Computed values

Task: estimate the HSE06 result for the (010) face of Al₆PAs₅ (Cm) (6.0 Å slab).
Answer: calculated band gap E_g 0.9 eV

Task: estimate the r2SCAN+rVV10 result for bismuth manganese selenide (BiMn₄Se₈) (R3̄m).
Answer: μ_Bi 0.15 Bohr magnetons

Q: What does r2SCAN give for iridium zinc germanide (Ir₂ZnGe) (P4/mmm)?
A: The plasma frequency is 4.78 eV, the v_F,rms is 6.00 ×10⁵ m/s, the electrical resistivity times electron MFP is 16.2 ×10⁻¹⁶ Ω m², the minimum plasma frequency is 4.50 eV, the ω_p,max is 5.29 eV and the product of resistivity and electron mean free path along the most favourable axis is 12.6 ×10⁻¹⁶ Ω m².

Task: estimate the r2SCAN with HSE06 band edges result for a vacancy on the yttrium sublattice (VY) in Y₂MoO₁₂Se₃ (P1̄) (most favourable growth environment for this defect, position 2i, (x, y, z) = (0.27, 0.36, 0.49)) (remark: further charges may be stable).
Answer: defect formation energy of the +1 charge state for E_F at the valence band edge 3.49 eV, defect formation energy of the -1 charge state for E_F at the valence band edge 5.40 eV, defect formation energy of the -2 charge state for E_F at the valence band edge 7.12 eV and defect formation energy of the -3 charge state for E_F at the valence band edge 9.04 eV

Q: What does r2SCAN+rVV10 give for AsTe₂ (P2₁)?
A: The calculated band gap E_g is 0.1 eV.

Q: What does PBEsol give for intermetallic La₃CoSn (Pm3̄m) ((111) plane strained biaxially by +0.8%)?
A: The lowest zone-center optical phonon frequency (negative if imaginary) is 59.61 cm⁻¹.

Q: What does r2SCAN give for Ba₂BO₃Cl (P3̄m1)?
A: The magnitude of the O quadrupole coupling constant is 3.07 MHz, the max. NQR freq. (O) is 0.838 MHz and the electric field gradient V_zz at Cl is 0.00 ×10²¹ V/m².

Task: estimate the r2SCAN result for intermetallic SrLaMgIn (P4mm).
Answer: electric field gradient V_zz at In -5.73 ×10²¹ V/m², EFG asymmetry parameter η at the In site 0.00, magnitude of the In quadrupole coupling constant 107 MHz and max. NQR freq. (In) 17.8 MHz

Task: estimate the r2SCAN result for intermetallic Zr₈Re (P6̄m2) (remark: the magnetic order is undecided).
Answer: maximum on-site magnetic moment 0.26 Bohr magnetons, μ_0M 0.04 T, absolute value of the spin polarization at E_F 11 % and energy of the lowest non-ferromagnetic order relative to the ferromagnetic state 2 meV per magnetic atom

Q: What does r2SCAN give for intermetallic WNi₅Ir₆ (Immm)?
A: The enthalpy of formation is -0.1 eV per atom.

Q: What does r2SCAN give for titanium tantalum tungsten phosphide (TiTa₂WP₄) (Pmm2)?
A: The rigidity modulus is 127 GPa and the elastic modulus (E) is 315 GPa.

Q: What does PET-OMat-S (machine-learned potential) give for Ti4Ni3Cu (Pmmm)?
A: The volume is 14 A^3/atom.

Q: What does r2SCAN with HSE06 band edges give for substitutional holmium on the calcium site (HoCa) in Sr₆CaZrB₆O₁₈ (R3̄) (remark: further charges may be stable)?
A: The zero-phonon line energy E_ZPL for capture of a hole by the defect with charge 0 is 4.57 eV, the d_FC (hole capture, initial charge state 0) is 1.27 eV, the ⟨ħω⟩ (h⁺ capture, initial q = 0) is 81 meV, the S (Huang–Rhys, lower bound) for h⁺ capture at q = 0 is 15.6, the classical activation energy for non-radiative capture of a hole by the defect with charge 0 is 2.15 eV and the photoluminescence peak energy for radiative recombination of a valence-band hole with the defect in charge state 0 is 3.30 eV.

Task: estimate the r2SCAN+rVV10 shifted to the HSE06 gap result for francium platinum sulfide (Fr₂PtS₂) (Immm).
Answer: index of refraction along a at a wavelength of 589 nm 2.88, refractive index along the b axis at 589 nm 2.43 and index of refraction along c at a wavelength of 589 nm 2.22

Q: What does r2SCAN give for intermetallic IrZn₂Ga (P6₃/mmc)?
A: The N_5d(E_F) of Ir in states/(eV·Ir atom) is 0.60, the N_3d(E_F) of Zn in states/(eV·Zn atom) is 0.013, the N_4s(E_F) of Ga in states/(eV·Ga atom) is 0.067 and the N_4p(E_F) of Ga in states/(eV·Ga atom) is 0.58.

Q: What does r2SCAN give for intermetallic SrIn₂Ga (P4/nmm)?
A: The interband imaginary permittivity ε″ at 0.5 eV is 32, the interband imaginary permittivity ε″ at 0.75 eV is 18, the interband imaginary permittivity ε″ at 1 eV is 18, the interband imaginary permittivity ε″ at 1.25 eV is 23, the interband imaginary permittivity ε″ at 1.5 eV is 24 and the interband imaginary permittivity ε″ at 2 eV is 31.

Task: estimate the r2SCAN+U result for lithium gadolinium molybdenum oxide (LiGd₂MoO₆) (C2/m).
Answer: 2p orbital population per O atom (occupied states) 4.9 and occupied O 2p band center relative to the valence band maximum -3.53 eV

Q: What does r2SCAN+rVV10 give for PtSeS (P3m1)?
A: The E_hull is 11 meV atom⁻¹, the cohesive energy (E_coh) is 4.40 eV per atom, the ρ is 8.55 g cm⁻³ and the DFT+SOC formation energy is -0.430 eV per atom.

Q: What does r2SCAN give for Ga on Si's site next to Ga on Si's site in 4H-SiC (P63mc)?
A: The binding energy of the complex (> 0 is attractive) for Ga_Si⁰ + Ga_Si⁰ → (Ga_Si-Ga_Si)⁰ is 0.14 eV, the binding energy of the complex (> 0 is attractive) for Ga_Si¹⁻ + Ga_Si⁰ → (Ga_Si-Ga_Si)¹⁻ is 0.08 eV and the binding energy of the complex (> 0 is attractive) for Ga_Si¹⁻ + Ga_Si¹⁻ → (Ga_Si-Ga_Si)²⁻ is -0.55 eV.

Task: estimate the r2SCAN+rVV10 result for potassium radium bromide (K₆RaBr₈) (Fm3̄m).
Answer: volume 38 A^3/atom

Q: What does r2SCAN give for titanium sulfide (Ti₃S) (P4₂/n)?
A: The C11 is 258 GPa, the C12 is 98.0 GPa, the C13 is 98.7 GPa, the C33 is 240 GPa, the C44 is 77.6 GPa and the C66 is 84.8 GPa.

Task: estimate the r2SCAN+rVV10 result for Ga₂MnTeSe₃ (P1).
Answer: rigidity modulus 20.5 GPa, elastic modulus (E) 52.3 GPa, negative ratio of transverse to axial strain 0.28, ρ 5.05 g cm⁻³, bulk modulus 38.6 GPa and universal elastic anisotropy index 1.2

Task: estimate the r2SCAN+rVV10 result for GaCdAsO (P3̄).
Answer: volume 21 A^3/atom

Q: What does vdW-DF-cx give for a slab model of the (010) surface of In₂ZnPdPt₂Hf₃ (thickness ≈ 13 Å, indexed as {10-10} in the underlying hexagonal cell, Tl substituted for the outermost In)?
A: The density of electronic states g(E) within roughly 0.2 eV on either side of the Fermi level is 0.667 states/eV per atom.